Simulation summary

- zirconium manganese antimonide (Zr5MnSb2) (I4/mcm), (100) surface, slab: large: DFT-r2SCAN adsorption energy of F by r2SCAN -2.968 eV